{"compound": "MoSbBi", "space_group": "I4/mmm", "method": "r2SCAN+D3(BJ)", "unit cell volume (Z = 4) [Å³]": 301.2}
{"compound": "YScPd4Sn2", "space_group": "R-3m", "method": "r2SCAN", "unit cell volume (hexagonal axes) [Å³]": 443.5, "number of formula units Z": 3}
{"compound": "Ge3SnS3Te", "space_group": "Amm2, No. 38", "method": "PBEsol", "remark": "doubtful: it relaxed to a cell whose proportions differ from the given one's by over 8%", "unit cell volume [Å³]": 360.1, "number of atoms in the cell": 16}
{"compound": "ZrW3S4Se4", "space_group": "P-6m2, No. 187", "method": "GFN1-xTB (tight binding)", "remark": "doubtful: it relaxed to a cell whose proportions differ from the given one's by over 8%", "unit cell volume [Å³]": 228.4, "number of formula units Z": 1}
{"compound": "lunar caustic", "space_group": "R-3c, No. 167", "method": "PBE+D3", "remark": "doubtful: it relaxed to a cell whose proportions differ from the given one's by over 8%", "unit cell volume (hexagonal axes, Z = 6) [Å³]": 388.5}
{"compound": "perovskite barium zirconium trisulfide", "method": "BLYP", "unit cell volume (Z = 4) [Å³]": 529.8, "volume per atom [Å³]": 26.49}
{"compound": "SnTiGe4Si2O16", "space_group": "Pmm2, No. 25", "method": "rigid-ion Morse (force field)", "unit cell volume [Å³]": 229.8, "number of atoms in the cell": 24}
{"compound": "P3O7", "space_group": "Pnma", "method": "r2SCAN+rVV10", "unit cell volume [Å³]": 925.6, "number of atoms in the cell": 80}
{"compound": "Al2CrZr3C2", "space_group": "P3m1, No. 156", "method": "PET-OMat-S (machine-learned potential)", "unit cell volume (Z = 1) [Å³]": 126.6}
{"compound": "Pb2Cd3ZnSr2Si2", "space_group": "C2, No. 5", "method": "r2SCAN", "unit cell volume (20 atoms) [Å³]": 510.1}
{"compound": "Fe3Ge", "space_group": "Pm-3m", "method": "r2SCAN", "unit cell volume [Å³]": 49.16, "number of atoms in the cell": 4, "volume per atom [Å³]": 12.29}
{"compound": "Au4Pd4Ta", "space_group": "I4/mmm, No. 139", "method": "r2SCAN", "unit cell volume (18 atoms) [Å³]": 291.8}
{"compound": "Cd3MgS2Se2", "space_group": "R3m, No. 160", "method": "PBEsol", "unit cell volume (hexagonal axes) [Å³]": 492.4, "number of atoms in the cell": 24}
{"compound": "NiYC2", "space_group": "Amm2, No. 38", "method": "vdW-DF3-opt1", "unit cell volume [Å³]": 95.22, "number of formula units Z": 2}
{"compound": "NiPd3Ti2Ge3", "space_group": "Amm2, No. 38", "method": "r2SCAN", "unit cell volume (18 atoms) [Å³]": 272.5, "volume per atom [Å³]": 15.14}
{"compound": "Tl2Se3Cl2", "space_group": "P2", "method": "r2SCAN+rVV10", "unit cell volume (Z = 1) [Å³]": 197.2}
{"compound": "Tl2SiF6", "space_group": "Fm-3m", "method": "PBEsol", "unit cell volume (36 atoms) [Å³]": 592.5}
{"compound": "B2 RuGa", "space_group": "Pm-3m", "method": "r2SCAN", "unit cell volume (Z = 1) [Å³]": 27.00}
{"compound": "MoW17TaS35", "space_group": "Cm, No. 8", "method": "optB86b-vdW", "unit cell volume [Å³]": 1939, "number of atoms in the cell": 108, "volume per atom [Å³]": 17.95}
{"compound": "MnW3Se8", "space_group": "R-3m, No. 166", "method": "r2SCAN+rVV10", "unit cell volume (hexagonal axes, Z = 3) [Å³]": 768.2, "volume per atom [Å³]": 21.34}
{"compound": "PbZrO4", "space_group": "I-4m2, No. 119", "method": "SevenNet-l3i5 (machine-learned potential)", "unit cell volume (Z = 2) [Å³]": 190.4}
{"compound": "Rh2CuYC", "space_group": "P4/mmm, No. 123", "method": "MS1", "unit cell volume (Z = 1) [Å³]": 71.01}
{"compound": "barium monosilicide", "space_group": "Cmcm, No. 63", "method": "PBE", "unit cell volume [Å³]": 254.8, "number of formula units Z": 4, "volume per atom [Å³]": 31.86}
{"compound": "rock-salt magnesium monosulfide", "method": "PBE", "unit cell volume [Å³]": 142.5, "number of formula units Z": 4}